Calculated properties

compound  space group  system  functional  remark  formation energy [eV]
Ti2P  P-62m  neutral Ti_P center (site 1 of 2), 27-atom cell, P-rich  GGA-PBEsol  doubtful: it includes the strain energy of another functional's geometry  6.07